Simulation summary

| Crystal | Symmetry | Case | measured | Method | Remark | Result |
|---|---|---|---|---|---|---|
| orthorhombic BaYAuTeSe2 | Cmcm | mobile electrons | - | HSE06 + SOC | - | Seebeck coefficient at 300 K (doping 1e+18 per cm³) -519 μV/K; Seebeck coefficient at 300 K (doping 1e+19 per cm³) -322 μV/K; Seebeck coefficient at 300 K (doping 1e+20 per cm³) -137 μV/K; Seebeck coefficient at 300 K (doping 1e+21 per cm³) -31 μV/K |
| RbNa2Tl4I7 | I4/mmm | - | - | HSE06 | - | calculated band gap 3.14 eV |
| monoclinic Pd-Au compound PdAu | P2/m | - | - | r²SCAN | - | electrons per atom (filled shells, Pd 4d) 9.4; band centre from the Fermi level (filled shells, Pd 4d) -1.99 eV; electrons per atom (filled shells, Au 5d) 9.7; band centre from the Fermi level (filled shells, Au 5d) -3.87 eV |
| monoclinic Al7BN8 | Cm | As on the Al site, crystallographic site 4b, atomic coordinates (0.34, 0.24, 0.17) | - | r²SCAN with HSE06 band edges | further charges may be stable | zero phonon line (hole capture at charge 0) 2.89 eV; relaxation energy (hole capture at charge 0) 0.97 eV; mean phonon energy (hole capture at charge 0) 76 meV; lower bound on the Huang Rhys factor (hole capture at charge 0) 12.9; classical barrier to nonradiative capture (hole capture at charge 0) 0.95 eV; emission peak if radiative (hole capture at charge 0) 1.92 eV |
| monoclinic actinium magnesium hafnium selenide (Ac2MgHfSe6) | P21/c | - | - | HSE06 | - | calculated band gap 2.37 eV |
| rhombohedral Pb2SeBr2 | R-3m | - | - | HSE06 | - | calculated least direct gap 2.00 eV; calculated band gap with spin-orbit coupling 1.45 eV; calculated least direct gap with spin-orbit coupling 1.45 eV |
| GaZr4S8 | R-3m | - | - | r²SCAN+rVV10 | - | colour CIELAB (L*) 62; colour CIELAB (a*) 0.00; colour CIELAB (b*) -13; colour CIELAB (C*) 13 |
| Ba4Si3Br2 | P21/c | (010) surface, ending in Ba over Ba and Ba | - | r²SCAN+rVV10 | - | tensile surface stress averaged over directions 0.4 N/m |
| triclinic lithium tungsten oxide (Li7W5O16) | P1 | - | - | r²SCAN+U+rVV10, with HSE06's ε∞ | - | highest vibration at Γ, with the longitudinal shift 928 cm⁻¹; total width of the hyperbolic ranges 567 cm⁻¹ |
| K6InSn2 | R-3m | - | - | r²SCAN | - | resistivity times mean free path along worst axis 149 ×10⁻¹⁶ Ω m² |
| tetragonal strontium lanthanum scandium oxide (SrLaScO4) | I4mm | - | - | r²SCAN | - | electron density of states mass 0.76 m_e; effective density of conduction states at 300 K 1.7e+19 per cm³; distance to the next conduction band 0.54 eV; hole mass 2.0 m_e; hole density of states mass 9.0 m_e; effective density of valence states at 300 K 6.7e+20 per cm³ |
| tetragonal Ni-Cu compound NiCu3 | I4/mmm | - | - | r²SCAN | - | phonon energy below which half of the resistivity at 77 K lies 18 meV |
| orthorhombic ordered BaTe0.75S0.25 | Pmmm | - | - | r²SCAN+rVV10 | - | isochoric specific heat at 298 K 0.203 J/(g K) |
| trigonal calcium strontium tantalum oxide (Ca3SrTa2O9) | P-3m1 | - | - | HSE06 | - | density 5.265 g/cm³; mean distance to the nearest neighbour 2.088 Å; lattice constant a 5.663 Å; lattice constant c 8.105 Å; mean distance from the Ca site to its first shell of neighbours 2.752 Å |
| monoclinic strontium gold nitride (Sr6Au3N) | P21/c | - | - | HSE06 | - | calculated band gap 0.00 eV |
| Mg8V5O16 | P1 | - | - | Meep, on r²SCAN+U with the gap of HSE06 | - | wire-grid extinction ratio at 365 nm 0.6 dB; wire-grid transmittance at 365 nm 93 % |
| hexagonal calcium silver arsenide (CaAgAs) | P-62m | (11-20) surface, top layer half a layer of Ca, then Ca | - | r²SCAN | - | work function 2.73 eV |
| amorphous Hf2La2O7/GaN | - | - | - | r²SCAN | a learned potential made the glass | insulator density 7.391 g/cm³; insulator's optical permittivity 4.081 |
| orthorhombic ordered Ga0.8Al0.2As | Imm2 | - | - | GGA-PBEsol | - | longitudinal speed of sound in a polycrystal 5.039 km/s; transverse speed of sound in a polycrystal 2.918 km/s; elastic Debye temperature 340.5 K |
| CsAlSi3O8 | P-1 | - | - | r²SCAN | - | mean electron mass 0.48 electron masses |
| orthorhombic V-Fe-Co compound V2FeCo2 | Cmc21 | - | - | r²SCAN | - | net moment 0.00 μB per atom |
| monoclinic aluminum chloride (AlCl5) | Cm | - | - | r²SCAN+rVV10 shifted to the HSE06 gap | - | onset of direct absorption at 1 per μm 4.46 eV; calculated onset above band gap 1.18 eV; onset of direct absorption at 10 per μm 5.46 eV; direct absorption at 589 nm 0.00 per μm; efficiency of an ideal solar cell 0.5 μm thick by direct absorption 0.2 % |
| monoclinic CsTeSe3 | P21/c | Cs vacancy, at the allowed chemical potentials that minimize its formation energy | - | r²SCAN+rVV10 with HSE06 band edges | - | formation energy with Fermi level in mid gap 0.06 eV |
| TbIG (Tb3Fe5O12) | - | - | - | HSE06+D3 | - | elastic constant C33 287 GPa; elastic constant C44 79.6 GPa; elastic constant C66 79.6 GPa |
| SrFeIrO6 | P312 | - | - | r²SCAN+U | - | net moment 0.00 μB per atom |
| tetragonal ordered Sn0.125Ge0.75Si0.125 | I-4 | +3% isotropic strain within the (001) plane | - | GFN1-xTB (tight binding) | - | lowest optical phonon at the zone centre (negative if imaginary) 61.74 cm⁻¹ |
| orthorhombic yttrium germanide (YGe) | Cmcm | - | - | r²SCAN | - | shear modulus 57.2 GPa; Young's modulus 139 GPa; Poisson ratio 0.22; density 5.87 g/cm³; hydrostatic bulk modulus 82.0 GPa; universal anisotropy index 0.30 |
| cubic Hf-Pd-Ag-Al compound HfPdAgAl | F-43m | - | - | GAM | - | energy of formation -0.31 eV per atom |
| NaKSe | F-43m | - | - | sX-LDA | - | calculated smallest direct gap 2.422 eV |
| ferroelectric orthorhombic HfO2 | - | Mg on the Hf site next to Mg on the Hf site | - | PBE0 | Mg_Hf–Mg_Hf(-4) may not be converged | transition level above valence band (-2/-4) 2.40 eV |
| SiC | Imm2 | at 10 GPa | SiC (phase not stated) at ambient pressure: band gap 2.3 eV (298 K, one of two polymorphs) | GW (G₀W₀@HSE06) | - | calculated band gap 1.39 eV |
| cubic Zr-Ni-Cu compound ZrNi4Cu | F-43m | neutral Ni on the Cu site, vs. pure elements, 24 atoms/cell | - | LDA | doubtful: it includes the strain energy of another functional's geometry | defect formation energy 0.28 eV |